Computed values

Ca₅Sb₆P₂ (C2/m, monoclinic) by r2SCAN → net moment 0.00 μB per formula unit
K₃Ta₃O₁₂B₂ (P-62m, hexagonal) by HSE06 → magnetic moment 0.00 μB/formula unit
CsRbPtAs2 (I4/m) by r2SCAN → total spin moment per formula unit 0.00 μB
NaZr₂TiF₁₁ (sodium zirconium titanium fluoride) (C2/m, monoclinic) by r2SCAN+U → magnetic moment per formula unit 2.00 μB
intermetallic LaY₃ (Pm-3m, cubic) by PBE → magnetic moment per formula unit 0.00 μB
K3NaGa4O8 (Pca21) by r2SCAN → net moment 0.00 μB per formula unit
YCo4Sn (Cmmm) by HSEsol (remark: another spin order may be lower) → total magnetic moment 7.64 μB/formula unit
intermetallic Y₆Sc₂Zn (P4₂/mnm, tetragonal) by r2SCAN → magnetic moment per formula unit 0.00 μB
InMnNO (Pmc2₁, orthorhombic) by r2SCAN (remark: not the ground state) → net moment 4.93 μB/formula unit
Mn₂Au₃Si (manganese gold silicide) (P2₁/m, monoclinic) by r2SCAN → net magnetic moment 8.21 μB per formula unit
BaTiO3 (Amm2) by r2SCAN → total magnetic moment 0.00 μB per formula unit
Ca₄Ni₃O₁₀ (calcium nickel oxide) (Pbca, orthorhombic) by r2SCAN → net magnetic moment 0.00 μB per formula unit